{"formula": "Ti₈CO", "sg": "#225", "xc": "LDA+U", "unit cell volume [Å³]": 596.9, "number of atoms in the cell": 40}
{"formula": "Ca2LaYZn2", "sg": "Pm", "xc": "DFT (r2SCAN)", "cell volume V [Å³]": 177.4, "number of formula units Z": 1}
{"formula": "Mg₆VMn₃Fe₅H₃₀", "sg": "#1", "xc": "DFT (r2SCAN)", "unit cell volume (Z = 1) [Å³]": 320.9}
{"formula": "CuMg2GaS4", "sg": "Pmn21", "xc": "DFT (r2SCAN)", "unit-cell volume (16 atoms) [Å³]": 330.2}
{"formula": "4H-ZnS", "sg": "P63mc", "xc": "DFT-PBE", "cell volume [Å³]": 161.6, "number of formula units Z": 4}
{"formula": "Na₆O(SO₄)₂", "sg": "#225", "xc": "DFT (r2SCAN)", "cell volume [Å³]": 892.8, "number of formula units Z": 4}
{"formula": "Hf₃O₃N₂", "sg": "#36", "xc": "DFT (r2SCAN)", "conventional cell volume (32 atoms) [Å³]": 443.8, "volume per atom [Å³]": 13.87}
{"formula": "ilmenite-type ZnGeO₃", "xc": "DFT-PBE", "unit cell volume (hexagonal axes) [Å³]": 310.4, "number of formula units Z": 6}
{"formula": "MgZr3N", "sg": "Pmmm", "xc": "DFT (LDA)", "conventional cell volume (Z = 1) [Å³]": 91.06}
{"formula": "Li₂Al₂Se₃S", "sg": "#5", "xc": "DFT-PBEsol", "conventional cell volume [Å³]": 354.8, "number of formula units Z": 2}
{"formula": "TlF (thallium fluoride)", "sg": "#217", "xc": "DFT-PBE", "volume of the conventional unit cell [Å³]": 332.8, "number of formula units Z": 8}
{"formula": "cubic TiS₂", "xc": "DFT-PBEsol", "conventional cell volume [Å³]": 888.0, "number of atoms in the cell": 48, "volume per atom [Å³]": 18.50}
{"formula": "NbW₃NiSi₇ (niobium tungsten nickel silicide)", "sg": "#25", "xc": "DFT-PBEsol", "unit cell volume (12 atoms) [Å³]": 179.0}
{"formula": "TlAu₃Se₂ (thallium gold selenide)", "sg": "#164", "xc": "r2SCAN+rVV10", "unit-cell volume [Å³]": 157.4, "number of atoms in the cell": 6, "volume per atom [Å³]": 26.24}
{"formula": "antifluorite Na₂Te", "xc": "DFT-PBE", "unit-cell volume (Z = 4) [Å³]": 395.0}
{"formula": "Cd2Be3Se4S", "sg": "P1", "xc": "r2SCAN+rVV10", "conventional cell volume [Å³]": 406.6, "number of atoms in the cell": 20, "volume per atom [Å³]": 20.33}
{"formula": "TlYbS₂ (thallium ytterbium sulfide)", "sg": "#194", "xc": "SCAN+rVV10", "unit-cell volume (8 atoms) [Å³]": 196.7}
{"formula": "NbIrB (niobium iridium boride)", "sg": "#62", "xc": "DFT-PBE", "unit-cell volume [Å³]": 152.2, "number of formula units Z": 4}
{"formula": "HfZrSe2Te2", "sg": "P3m1", "xc": "r2SCAN+rVV10", "volume of the conventional unit cell [Å³]": 169.3, "number of formula units Z": 1}
{"formula": "intermetallic Ti₂MoPd", "sg": "#225", "xc": "EAM (force field)", "cell volume V (Z = 4) [Å³]": 270.3}
{"formula": "PbZr₂GeO₈", "sg": "#121", "xc": "DFT (r2SCAN)", "cell volume [Å³]": 273.8, "number of formula units Z": 2}
{"formula": "FrLi₂Cl₃ (francium lithium chloride)", "sg": "#60", "xc": "r2SCAN+rVV10", "conventional cell volume [Å³]": 618.2, "number of formula units Z": 4}
{"formula": "Sc₂InN₃ (scandium indium nitride)", "sg": "#12", "xc": "PET-MAD-S 1.6 (machine-learned potential)", "volume of the unit cell (Z = 4) [Å³]": 281.8}
{"formula": "AuAlF₈ (gold aluminum fluoride)", "sg": "#56", "xc": "r2SCAN+rVV10", "unit-cell volume [Å³]": 507.6, "number of formula units Z": 4, "volume per atom [Å³]": 12.69}
{"formula": "Rb₂CrTe₂ (rubidium chromium telluride)", "sg": "#64", "xc": "r2SCAN+rVV10", "unit cell volume [Å³]": 703.2, "number of formula units Z": 4}
{"formula": "Li2SrPuCl8", "sg": "P-1", "xc": "r2SCAN+U", "unit cell volume (Z = 1) [Å³]": 329.9}
{"formula": "CaRuP (calcium ruthenium phosphide)", "sg": "#129", "xc": "DFT (r2SCAN)", "conventional cell volume (6 atoms) [Å³]": 111.4, "volume per atom [Å³]": 18.56}
{"formula": "Cs₄Na₂Li₂TeSe₃", "sg": "#42", "xc": "PET-OMat-S (machine-learned potential)", "unit cell volume [Å³]": 1646, "number of formula units Z": 4}
{"formula": "Pb₃Sn₂HgTe₆ (lead tin mercury telluride)", "sg": "#12", "xc": "PET-MAD-S 1.6 (machine-learned potential)", "volume of the unit cell (24 atoms) [Å³]": 796.4, "volume per atom [Å³]": 33.18}
{"formula": "VNbS4", "sg": "Cmmm", "xc": "DFT-PBEsol", "volume of the unit cell (Z = 2) [Å³]": 218.7}
{"formula": "ScInO₃ (scandium indium oxide)", "sg": "#148", "xc": "r2SCAN+rVV10", "unit cell volume (hexagonal axes, Z = 6) [Å³]": 363.5}
{"formula": "Cu₂SiTe₃", "sg": "#8", "xc": "DFT-PBEsol", "volume of the unit cell [Å³]": 614.3, "number of atoms in the cell": 24}